First-principles data

Q: What does DFT (r2SCAN) give for Al1 As2 Ni7 Te2 (space group I4/mmm)?
A: The conventional cell volume is 365.3 Å³ and the number of atoms in the cell is 24.

Q: What does DFT (r2SCAN) give for Co3 Rh1 Ru2 (space group Pmm2)?
A: The conventional cell volume (6 atoms) is 75.52 Å³.

Q: What does MACE-MPA-0 (machine-learned potential) give for Al1 Ga2 In3 N6 (space group P31m)?
A: The conventional cell volume is 163.1 Å³, the number of atoms in the cell is 12 and the volume per atom is 13.59 Å³.

Task: estimate the DFT (r2SCAN) result for CsVSe3 (space group C2221).
Answer: conventional cell volume (Z = 4) 585.6 Å³